[LDA (VWN)] CoAgRu₆ (P2/m) (remark: another spin order may be lower): total magnetic moment = 1.28 μB/formula unit
[BLYP] MnCoNi₂ (Pmmm) (remark: another spin order may be lower): net moment = 6.13 μB/formula unit
[PBE+D3(BJ)] VSnSe₄ (P2/m) (remark: another spin order may be lower): net magnetic moment = 0.80 μB per formula unit
[r2SCAN+rVV10] zinc-blende technetium mononitride: total spin moment = 0.00 μB/formula unit
[PBE] LaMnFe (Imma) (remark: another spin order may be lower): total magnetic moment per formula unit = 4.06 μB
[PBEsol] Cu2NiSe3 (P-6m2) (remark: doubtful: the smearing may have much effect on the result): net moment per formula unit = 0.00 μB
[optB86b-vdW] Be(CN)₂ (P4₂nm): net magnetic moment = 0.00 μB per formula unit
[r2SCAN] BiAmV₂O₈ (I4̄m2): magnetic moment per formula unit = 0.00 μB
[LDA] Zr₃Ta₃N (Fd3̄m): total magnetic moment = 0.00 μB per formula unit
[LDA] MnZn (Pm3̄m) (remark: not the ground state): total spin moment = 0.00 μB per formula unit
[r2SCAN] Sr₃CaSc₃In₄GaO₁₆ (Pm): net magnetic moment = 0.00 μB/formula unit
[r2SCAN] Na₁₂Li₂Mn₂O₉ (P3̄) (remark: another spin order may be lower): net magnetic moment = 10.0 μB per formula unit